First-principles data

Compound & Space group & Method & Result \\
\hline
HfAgSn & P-62m & PET-OMAD-S (machine-learned potential) & unit-cell volume (9 atoms) 181.0 Å³; volume per atom 20.11 Å³ \\
Ag$_{2}$In$_{2}$Si & Cm & PBEsol & unit-cell volume (Z = 2) 195.5 Å³ \\
In$_{2}$AlBP$_{4}$ & Amm2 & TPSS & unit-cell volume 331.7 Å³; number of atoms in the cell 16; volume per atom 20.73 Å³ \\
ZrTaRu2 & Fm-3m & r²SCAN & unit-cell volume 263.0 Å³; number of atoms in the cell 16 \\
PdSnF$_{8}$ & Imm2 & r2SCAN+rVV10 & unit-cell volume 250.2 Å³; number of atoms in the cell 20; volume per atom 12.51 Å³ \\
Hf$_{2}$CuSn & P4/mmm & LDA & unit-cell volume 72.11 Å³; number of atoms in the cell 4; volume per atom 18.03 Å³ \\
Ba$_{2}$GeTe$_{2}$Se$_{2}$ & P2$_{1}$/m & r2SCAN+rVV10 & unit-cell volume 476.0 Å³; number of formula units Z 2 \\
MgZn3Hg2S5Se & Cm & LDA & unit-cell volume 519.1 Å³; number of formula units Z 2 \\
HfSnS$_{4}$ & P-4m2 & MACE-MPA-0 (machine-learned potential) & unit-cell volume 132.5 Å³; number of atoms in the cell 6 \\
Ba$_{6}$Ge$_{14}$OsSi$_{9}$O$_{54}$ & Pm & r²SCAN & unit-cell volume 1143 Å³; number of atoms in the cell 84 \\
SrAl4 & I4/mmm & LDA & unit-cell volume (Z = 2) 211.9 Å³ \\
NaUCl6 & C2/m & r2SCAN+rVV10 & unit-cell volume (Z = 2) 454.4 Å³ \\